Calculations on tetragonal Pd3Co [I4/mmm] with r2SCAN yield a min. optical phonon freq. at Γ (imag. as negative) of 120.1 1/cm. With PBEsol, we obtain for CaAgZnSi2 [I-4m2] (+1.5% biaxial strain in the (001) plane) a min. optical phonon freq. at Γ (imag. as negative) of 78.48 1/cm.